Ti2MoCr (C2/m) was studied in DFT-r2SCAN, where its net moment m per formula unit equals 0.00 Bohr magnetons.
Within DFT-r2SCAN, tetragonal NaBC4O8 (P4/nbm, No. 125) is found to have a net moment m per formula unit of 0.00 Bohr magnetons.
MoVPt2Se8 (P2) was studied in DFT-r2SCAN (remark: doubtful; another spin order may be lower), where its net moment m per formula unit equals 0.96 Bohr magnetons.
orthorhombic GaSCl (Pca21, No. 29) was studied in r2SCAN+rVV10, where its net moment m per formula unit equals 0.00 Bohr magnetons.